DFT results

Boltzmann equation in r²SCAN+U, with Ge's mass set to 47.9 gives NiGeTeO6 [P312, trigonal] (temperature: 300, mass of: Ge, mass: 47.9) (remark: without scattering by spins) an average lattice thermal conductivity at 300 K (BTE, r2SCAN+U) with the atomic mass of one element changed of 13.54 W/mK, a κ_L along the highest-κ_L direction with one element's mass modified (BTE, r²SCAN+U, 300 K) of 15.10 W/mK, a lowest directional κ_L at 300 K (r2SCAN+U, phonon BTE, one element's mass altered) of 10.41 W/mK, a κ_L,max/κ_L,min at 300 K with the mass of one element modified (r²SCAN+U, BTE) of 1.45, an average isotopically pure lattice thermal conductivity at 300 K (BTE, r2SCAN+U, atomic mass of one element modified) of 13.85 W/mK and a r²SCAN+U phonon BTE thermal conductivity in the a direction at 300 K with a modified mass for one atomic species of 15.10 W/mK.